Computed values

Formula & Space group & System & Theory & Remark & Result \\
\hline
AlB2-type niobium diboride & - & - & DFT-PBEsol & - & volume 9.1 Å³ per atom \\
Sc$_{3}$FeAu$_{2}$ & P4/mmm & - & DFT-r2SCAN & - & ħω_p 4.59 eV; rms band velocity at the Fermi level 4.41 ×10⁵ m/s; electrical resistivity times electron MFP 11.9 ×10⁻¹⁶ Ω m²; minimum unscreened plasma frequency 1.61 eV; ω$_{p}$,max 5.50 eV; resistivity–mean free path product along the best axis 8.55 ×10⁻¹⁶ Ω m² \\
Pt$_{2}$SnS$_{6}$ & C2/m & substitutional F impurity at the S site (FS), Wyckoff site 4i, x = 0.33, y = 0, z = 0.9 & DFT-HSE06 & - & (0/+) thermodynamic transition level above the valence band edge 0.89 eV; (0/+) thermodynamic transition level below the conduction band edge 1.04 eV; (−/0) thermodynamic transition level above the valence band edge 1.84 eV; (−/0) thermodynamic transition level below the conduction band edge 0.09 eV \\
ScVCoB$_{6}$ & Pmma & - & DFT-r2SCAN & - & D$_{calc}$ 4.90 g/cc; energy relative to competing phases 0 meV atom⁻¹; atomisation energy per atom 6.31 eV per atom; density of states at the Fermi level 0.36 per eV per atom \\
AgV2(PO4)3 & R-3c & - & r²SCAN+U & - & Pugh ratio (K/G) 2.98; longitudinal sound velocity 7.61 km/s; shear-wave speed c$_{s}$ 3.67 km/s; average acoustic velocity 4.12 km/s; θ$_{D}$ 528 K; minimum lattice thermal conductivity 1.5 W/m-K \\
Na$_{3}$Bi (sodium bismuthide) & Fm$\bar{3}$m & - & r²SCAN + SOC & The undoped crystal's own electrons and holes change the coefficient by 10 μV/K or more up to 10¹⁹ per cm³ at 300 K, up to 10²⁰ at 600 K and up to 10²⁰ at 900 K, and the second set's often at heavier doping and lower temperature too. Those values, of which some even have their sign reversed, hang on the gap, and on giving electrons and holes the same relaxation time. r2SCAN can close a real gap. HSE06 gives these bands no gap & intrinsic thermopower at 300 K -68 μV K⁻¹; intrinsic thermopower at 600 K -68 μV K⁻¹; intrinsic thermopower at 900 K -83 μV K⁻¹ \\
c-BN (100) on top of orthorhombic InGaN$_{2}$ (100) [wurtzite (11-20)] & - & - & r²SCAN+rVV10 & - & interface separation energy 2.56 J/m^2; shortest nearest-neighbor distance across the interface 1.44 angstrom; interface dipole 0.695 eV \\
Fr$_{2}$NaAsBr$_{6}$ & Fm$\bar{3}$m & - & r²SCAN+rVV10 shifted to the HSE06 gap & - & long-wavelength limit of the optical refractive index n$_{∞}$ 2.06; high-frequency relative permittivity 4.23; index of refraction n for 589 nm light 2.17; constringence 11; direct-transition absorption onset at α = 1 × 10⁴ cm⁻¹ 3.43 eV; computed onset–gap separation (E$_{onset}$ − E$_{gap}$) 0.24 eV \\
CsAgZnS$_{2}$ & Cmme & - & r²SCAN+rVV10 & - & number of 5p electrons per cesium atom in filled states 6.0; centroid of the occupied Cs 5p PDOS (E$_{VBM}$ = 0) -8.39 eV; number of 4d electrons per silver atom in filled states 9.8; centroid of the occupied Ag 4d PDOS (E$_{VBM}$ = 0) -3.62 eV; number of 3d electrons per zinc atom in filled states 10; centroid of the occupied Zn 3d PDOS (E$_{VBM}$ = 0) -6.28 eV \\
Nowotny–Juza LiCdAs & - & - & DFT-r2SCAN & - & electron effective mass for density of states calculations 0.045 m0; effective density of states for electrons at T = 300 K 2.4e+17 cm^-3; energy difference between the first and second conduction bands 3.13 eV; hole effective mass 0.39 m0; valence band DOS mass 1.3 m0; VB effective density of states at 300 K 3.6e+19 cm^-3 \\
InNb$_{4}$S$_{8}$ & P6$_{3}$/mmc & - & DFT-r2SCAN & - & 400–700 nm absorption cross section per volume of a sphere in water in the small-particle limit 6.5 μm²/μm³; 700–1350 nm absorption cross section per volume of a sphere in water in the small-particle limit 4.8 μm²/μm³ \\
Na$_{3}$Nd$_{2}$ErS$_{6}$ & C2/m & - & DFT-r2SCAN & - & number of 5d electrons per neodymium atom in filled states 1.8; number of 5d electrons per erbium atom in filled states 1.8; number of 3p electrons per sulfur atom in filled states 4.9; centroid of the occupied S 3p PDOS (E$_{VBM}$ = 0) -1.39 eV \\
BaSrZn$_{2}$ & R3m & - & r²SCAN+rVV10 & - & stiffness matrix element C$_{11}$ 39.5 GPa; stiffness matrix element C$_{12}$ 13.0 GPa; stiffness matrix element C$_{13}$ 9.8 GPa; stiffness matrix element C$_{33}$ 17.8 GPa; stiffness matrix element C$_{44}$ 4.3 GPa; stiffness matrix element C$_{14}$ 2.0 GPa \\
Mn$_{4}$SiC$_{2}$As & P$\bar{6}$m2 & - & DFT-PBEsol & not the ground state & G$_{Hill}$ 82.98 GPa; isotropic Young's modulus in the Voigt–Reuss–Hill (VRH) scheme 217.7 GPa; elastic constant C$_{11}$ 280.8 GPa; elastic constant C$_{12}$ 120.5 GPa; elastic constant C$_{13}$ 161.2 GPa; elastic constant C$_{33}$ 297.6 GPa \\
Rh2CuGa & Fm-3m & (110) surface, ending in Rh2CuGa over Rh2CuGa & DFT-r2SCAN & - & displacement of surface rhodium atoms away from the middle of the slab -0.09 angstrom; displacement of surface copper atoms away from the middle of the slab 0.08 angstrom; displacement of surface gallium atoms away from the middle of the slab 0.01 angstrom \\
AgZn$_{2}$BO$_{4}$ & I$\bar{4}$2m & - & DFT-r2SCAN & - & BTE-calculated LTC along the a axis at 300 K using r2SCAN 7.32 W/m-K; phonon thermal conductivity along b at 300 K from r²SCAN Boltzmann transport calculations 7.32 W/m-K; c-axis lattice thermal conductivity at 300 K from the Boltzmann transport equation with r2SCAN 5.32 W/m-K; Λ at κ$_{cum}$/κ$_{L}$ = 0.5 (r2SCAN phonon BTE, 300 K) 42.4 nm; mean κ$_{lat}$ at 300 K with no phonon–isotope scattering (r2SCAN phonon BTE) 6.82 W/m-K; four-phonon contribution to the total scattering rate of heat-carrying phonons at 300 K (BTE, r2SCAN) 12.9 % \\